Simulation summary

ScAgAs2 [P4/nmm] / r²SCAN / energy above hull (E_hull): 112 meV/atom / cohesive energy (E_coh): 3.84 eV atom⁻¹ / DOS(E_F): 0.25 per eV per atom / unrenormalised electronic heat capacity coefficient: 2.36 mJ/(mol K²) / crystal density: 6.71 g/cm³
Nb2Fe3Ni [P63/mmc] / r²SCAN / energy above hull (E_hull): 15 meV/atom / cohesive energy (E_coh): 5.33 eV atom⁻¹ / DOS(E_F): 0.93 per eV per atom / unrenormalised electronic heat capacity coefficient: 13.14 mJ/(mol K²) / crystal density: 8.59 g/cm³
Rh4Pt4Sb [I4/mmm] / r²SCAN / energy above hull (E_hull): 37 meV/atom / cohesive energy (E_coh): 5.33 eV atom⁻¹ / DOS(E_F): 0.96 per eV per atom / unrenormalised electronic heat capacity coefficient: 20.43 mJ/(mol K²) / crystal density: 16.15 g/cm³ / formation enthalpy with spin-orbit coupling: -0.103 eV atom⁻¹
LaBe3P3 [Pnma] / r²SCAN / energy above hull (E_hull): 0.0 meV/atom / cohesive energy (E_coh): 4.43 eV atom⁻¹ / DOS(E_F): 0.017 per eV per atom / unrenormalised electronic heat capacity coefficient: 0.28 mJ/(mol K²) / crystal density: 3.75 g/cm³
CoPd12Pt3 [P4/mmm] / r²SCAN / energy above hull (E_hull): 21 meV/atom / cohesive energy (E_coh): 4.46 eV atom⁻¹ / DOS(E_F): 1.19 per eV per atom / unrenormalised electronic heat capacity coefficient: 45.0 mJ/(mol K²) / crystal density: 13.45 g/cm³ / formation enthalpy with spin-orbit coupling: -0.023 eV atom⁻¹
Tb4Sb3 [I-43d] / r2SCAN+rVV10 (remark: 4f levels left out) / energy above hull (E_hull): 31 meV/atom / DOS(E_F): 0.92 per eV per atom / unrenormalised electronic heat capacity coefficient: 15.26 mJ/(mol K²) / crystal density: 8.65 g/cm³ / formation enthalpy with spin-orbit coupling: -1.221 eV atom⁻¹
FeRh9Pt2 [P4/mmm] / r²SCAN / energy above hull (E_hull): 43 meV/atom / cohesive energy (E_coh): 5.46 eV atom⁻¹ / DOS(E_F): 1.24 per eV per atom / unrenormalised electronic heat capacity coefficient: 35.2 mJ/(mol K²) / crystal density: 13.66 g/cm³ / formation enthalpy with spin-orbit coupling: -0.051 eV atom⁻¹
ordered SrMg0.5Zn1.5Si2 [P-4m2] / r²SCAN / energy above hull (E_hull): 49 meV/atom / cohesive energy (E_coh): 3.16 eV atom⁻¹ / DOS(E_F): 0.20 per eV per atom / unrenormalised electronic heat capacity coefficient: 2.35 mJ/(mol K²) / crystal density: 4.24 g/cm³
KAu3Si2 [C2/m] / r²SCAN / energy above hull (E_hull): 5 meV/atom / cohesive energy (E_coh): 3.67 eV atom⁻¹ / DOS(E_F): 0.11 per eV per atom / unrenormalised electronic heat capacity coefficient: 1.50 mJ/(mol K²) / crystal density: 8.43 g/cm³ / formation enthalpy with spin-orbit coupling: -0.272 eV atom⁻¹
VPd12Te3 [P4/mmm] / r²SCAN / energy above hull (E_hull): 93 meV/atom / cohesive energy (E_coh): 3.98 eV atom⁻¹ / DOS(E_F): 0.94 per eV per atom / unrenormalised electronic heat capacity coefficient: 35.4 mJ/(mol K²) / crystal density: 10.88 g/cm³ / formation enthalpy with spin-orbit coupling: -0.181 eV atom⁻¹
Y4NiPt3 [Pm] / r²SCAN / energy above hull (E_hull): 1 meV/atom / cohesive energy (E_coh): 5.88 eV atom⁻¹ / DOS(E_F): 0.61 per eV per atom / unrenormalised electronic heat capacity coefficient: 11.60 mJ/(mol K²) / crystal density: 9.58 g/cm³ / formation enthalpy with spin-orbit coupling: -1.085 eV atom⁻¹
Y5GaS4 [I4/m] / r²SCAN / energy above hull (E_hull): 0.0 meV/atom / cohesive energy (E_coh): 5.52 eV atom⁻¹ / DOS(E_F): 0.29 per eV per atom / unrenormalised electronic heat capacity coefficient: 6.8 mJ/(mol K²) / crystal density: 4.82 g/cm³
Ca3Pd9GeB2 [P-3m1] / r²SCAN / energy above hull (E_hull): 71 meV/atom / cohesive energy (E_coh): 4.58 eV atom⁻¹ / DOS(E_F): 0.35 per eV per atom / unrenormalised electronic heat capacity coefficient: 12.3 mJ/(mol K²) / crystal density: 7.63 g/cm³
LaMg11Cu [C2/m] / r²SCAN / energy above hull (E_hull): 19 meV/atom / cohesive energy (E_coh): 2.12 eV atom⁻¹ / DOS(E_F): 0.38 per eV per atom / unrenormalised electronic heat capacity coefficient: 11.7 mJ/(mol K²) / crystal density: 2.64 g/cm³
La2Au4GaSn3 [P-4m2] / r²SCAN / energy above hull (E_hull): 10 meV/atom / cohesive energy (E_coh): 4.10 eV atom⁻¹ / DOS(E_F): 0.36 per eV per atom / unrenormalised electronic heat capacity coefficient: 8.4 mJ/(mol K²) / crystal density: 10.53 g/cm³ / formation enthalpy with spin-orbit coupling: -0.705 eV atom⁻¹
LaNbMnGe2 [I-4m2] / r²SCAN / energy above hull (E_hull): 83 meV/atom / cohesive energy (E_coh): 4.87 eV atom⁻¹ / DOS(E_F): 0.51 per eV per atom / unrenormalised electronic heat capacity coefficient: 5.95 mJ/(mol K²) / crystal density: 7.01 g/cm³
Mg3Ni2Si3 [Cmcm] / r²SCAN / energy above hull (E_hull): 18 meV/atom / cohesive energy (E_coh): 3.90 eV atom⁻¹ / DOS(E_F): 0.34 per eV per atom / unrenormalised electronic heat capacity coefficient: 6.40 mJ/(mol K²) / crystal density: 3.78 g/cm³
La2Pd5Cu2Ag [P4/mbm] / r²SCAN / energy above hull (E_hull): 41 meV/atom / cohesive energy (E_coh): 4.47 eV atom⁻¹ / DOS(E_F): 0.31 per eV per atom / unrenormalised electronic heat capacity coefficient: 7.4 mJ/(mol K²) / crystal density: 9.69 g/cm³
Heusler Rh2MnGe [Fm-3m] / r²SCAN / energy above hull (E_hull): 0.0 meV/atom / cohesive energy (E_coh): 5.08 eV atom⁻¹ / DOS(E_F): 0.28 per eV per atom / unrenormalised electronic heat capacity coefficient: 2.60 mJ/(mol K²) / crystal density: 10.07 g/cm³
Ba3Sn4Bi4 [Immm] / r2SCAN+rVV10 / energy above hull (E_hull): 81 meV/atom / cohesive energy (E_coh): 3.36 eV atom⁻¹ / DOS(E_F): 0.37 per eV per atom / unrenormalised electronic heat capacity coefficient: 9.7 mJ/(mol K²) / crystal density: 7.17 g/cm³ / formation enthalpy with spin-orbit coupling: -0.553 eV atom⁻¹
Sc5Al2Te2 [Cmce] / r²SCAN / energy above hull (E_hull): 0.0 meV/atom / cohesive energy (E_coh): 4.38 eV atom⁻¹ / DOS(E_F): 0.85 per eV per atom / unrenormalised electronic heat capacity coefficient: 18.00 mJ/(mol K²) / crystal density: 4.32 g/cm³ / formation enthalpy with spin-orbit coupling: -0.838 eV atom⁻¹
Y3ScPd4 [Pmmm] / r²SCAN / energy above hull (E_hull): 39 meV/atom / cohesive energy (E_coh): 4.98 eV atom⁻¹ / DOS(E_F): 0.59 per eV per atom / unrenormalised electronic heat capacity coefficient: 11.04 mJ/(mol K²) / crystal density: 7.45 g/cm³
Rb3NaMg2Pb2 [Pm] / r²SCAN / energy above hull (E_hull): 39 meV/atom / cohesive energy (E_coh): 1.74 eV atom⁻¹ / DOS(E_F): 0.011 per eV per atom / unrenormalised electronic heat capacity coefficient: 0.16 mJ/(mol K²) / crystal density: 3.68 g/cm³ / formation enthalpy with spin-orbit coupling: -0.214 eV atom⁻¹
AgGa6Al3 [Cmc21] / r²SCAN / energy above hull (E_hull): 120 meV/atom / cohesive energy (E_coh): 2.96 eV atom⁻¹ / DOS(E_F): 0.28 per eV per atom / unrenormalised electronic heat capacity coefficient: 6.6 mJ/(mol K²) / crystal density: 5.36 g/cm³
Hf4TiN4 [I4/m] / r²SCAN / energy above hull (E_hull): 53 meV/atom / cohesive energy (E_coh): 7.19 eV atom⁻¹ / DOS(E_F): 0.40 per eV per atom / unrenormalised electronic heat capacity coefficient: 8.55 mJ/(mol K²) / crystal density: 12.13 g/cm³ / formation enthalpy with spin-orbit coupling: -1.709 eV atom⁻¹
SmCu2Si2 [I4/mmm] / r²SCAN / energy above hull (E_hull): 0.0 meV/atom / DOS(E_F): 0.24 per eV per atom / unrenormalised electronic heat capacity coefficient: 2.80 mJ/(mol K²) / crystal density: 6.92 g/cm³
NiZn3 [Pm-3m] / r²SCAN / energy above hull (E_hull): 43 meV/atom / cohesive energy (E_coh): 2.43 eV atom⁻¹ / DOS(E_F): 0.34 per eV per atom / unrenormalised electronic heat capacity coefficient: 3.24 mJ/(mol K²) / crystal density: 8.42 g/cm³
Sc2PdSn2 [C2/m] / r²SCAN / energy above hull (E_hull): 60 meV/atom / cohesive energy (E_coh): 4.48 eV atom⁻¹ / DOS(E_F): 0.61 per eV per atom / unrenormalised electronic heat capacity coefficient: 7.20 mJ/(mol K²) / crystal density: 6.65 g/cm³ / formation enthalpy with spin-orbit coupling: -0.745 eV atom⁻¹
ordered CaMg2.5Zn2.5 [Pmmm] / r²SCAN / energy above hull (E_hull): 55 meV/atom / cohesive energy (E_coh): 1.81 eV atom⁻¹ / DOS(E_F): 0.39 per eV per atom / unrenormalised electronic heat capacity coefficient: 5.52 mJ/(mol K²) / crystal density: 3.49 g/cm³
Ba4Ag3Te [Pm] / r²SCAN / energy above hull (E_hull): 104 meV/atom / cohesive energy (E_coh): 3.00 eV atom⁻¹ / DOS(E_F): 0.66 per eV per atom / unrenormalised electronic heat capacity coefficient: 12.40 mJ/(mol K²) / crystal density: 5.52 g/cm³ / formation enthalpy with spin-orbit coupling: -0.624 eV atom⁻¹
Mo3S3Br [R-3] / r²SCAN / energy above hull (E_hull): 11 meV/atom / cohesive energy (E_coh): 4.68 eV atom⁻¹ / DOS(E_F): 0.63 per eV per atom / unrenormalised electronic heat capacity coefficient: 10.36 mJ/(mol K²) / crystal density: 5.53 g/cm³
YPtSi [I41md] / r²SCAN / energy above hull (E_hull): 13 meV/atom / cohesive energy (E_coh): 6.10 eV atom⁻¹ / DOS(E_F): 0.52 per eV per atom / unrenormalised electronic heat capacity coefficient: 3.66 mJ/(mol K²) / crystal density: 8.62 g/cm³ / formation enthalpy with spin-orbit coupling: -1.275 eV atom⁻¹